Simulation summary

[DFT-HSE06] tetragonal Ir₅Ni (P4/mmm): unit cell volume = 80.46 Å³, number of atoms in the cell = 6, volume per atom = 13.41 Å³
[DFT-r2SCAN] cubic Hf₃InRu₄ (Im3̄m): cell volume (Z = 2) = 265.6 Å³
[SevenNet-0 (machine-learned potential)] rhombohedral CNTaTi (R3m): unit-cell volume (hexagonal axes) = 126.3 Å³, number of atoms in the cell = 12
[SCAN] monoclinic LuO₈ScTa₂ (P2) (remark: doubtful: the cell isn't fully relaxed): unit cell volume (Z = 1) = 143.9 Å³
[DFT-r2SCAN] Ba3TiTa4O15 (Pc): unit cell volume (46 atoms) = 630.7 Å³
[PBE+U] trigonal BBaO₅V (P3₂21): volume of the unit cell = 349.0 Å³, number of atoms in the cell = 24
[DFT-r2SCAN] monoclinic hafnium titanate (HfTiO₄) (P2₁/c): conventional cell volume (24 atoms) = 269.3 Å³
[DFT-r2SCAN] monoclinic Ag₂GeHgS₃Te (Cm): cell volume = 399.3 Å³, number of formula units Z = 2
[DFT-PBEsol] Y2HfTaN5 (Cm): cell volume V = 244.3 Å³, number of atoms in the cell = 18
[DFT-HSE06] tetragonal GeMgTe₂ (P4/mmm): conventional cell volume = 104.8 Å³, number of atoms in the cell = 4
[DFT-r2SCAN] tetragonal lithium aluminum tetrafluoride (LiAlF₄) (P4/mmm): conventional cell volume (Z = 1) = 91.14 Å³
[PET-OMAD-S+D3(BJ) (machine-learned potential)] trigonal HfS₄Sn (P3m1): unit cell volume = 125.2 Å³, number of formula units Z = 1